Simulation summary

formula	symmetry	theory	result
AuBa8Pd2Pt	P2/m, monoclinic	DFT (r2SCAN)	shear modulus G 8.4 GPa; elastic modulus 22.1 GPa; Poisson ratio (ν) 0.32; ρ 5.17 g/cm3; bulk modulus (K) 20.2 GPa
Ni3Si	Pmmn, orthorhombic	DFT (r2SCAN)	Ni-3d N(EF) per eV per Ni atom 0.55; Si-3p N(EF) per eV per Si atom 0.22
As5F3	P-3, trigonal	r²SCAN+rVV10	shear modulus G 11 GPa; elastic modulus 27 GPa
Ir2SrTiZr	I-4m2, tetragonal	DFT (r2SCAN)	450 nm reflectance 44 %; 550 nm reflectance 44 %; 633 nm reflectance 45 %; 650 nm reflectance 46 %